hexagonal Na<sub>2</sub>MgPb [#194] / PET-OMAD-S (machine-learned potential) / volume of the unit cell: 226.7 Å³ / number of formula units Z: 2
monoclinic Li<sub>4</sub>P<sub>2</sub>O<sub>7</sub> [#15] / DFT (r2SCAN) / cell volume V (52 atoms): 576.2 Å³
orthorhombic ordered Sn<sub>0.6</sub>Ge<sub>0.4</sub> [#44] / BEEF-vdW / conventional cell volume (20 atoms): 643.9 Å³
tetragonal Cu<sub>2</sub>FeO<sub>4</sub> [#141] / r2SCAN+U / volume of the conventional unit cell: 308.6 Å³ / number of formula units Z: 4 / volume per atom: 11.02 Å³
LaIrPoO6 [P312] / DFT (PBEsol) / volume of the conventional unit cell (Z = 1): 131.1 Å³ / volume per atom: 14.57 Å³
tetragonal VTaNbC<sub>3</sub> [#107] / DFT (r2SCAN) / volume of the conventional unit cell: 127.2 Å³ / number of atoms in the cell: 12
c-ZrO<sub>2</sub> / DFT (LDA) / volume of the unit cell: 126.9 Å³ / number of atoms in the cell: 12
hexagonal SrCuSb [#194] / DFT (r2SCAN) / cell volume: 157.0 Å³ / number of atoms in the cell: 6